[isotropic Eliashberg theory in r2SCAN] tetragonal Mo₅Si₃ (space group I4/mcm): isotropic Eliashberg Tc (r2SCAN, SOC-corrected where applicable) = 1.3 K
[isotropic Eliashberg theory in r2SCAN] Y₂NiBeSi₂ (space group Pmm2), spin-orbit: if heavy: isotropic Eliashberg Tc (r2SCAN, SOC-corrected where applicable) = 0.0 K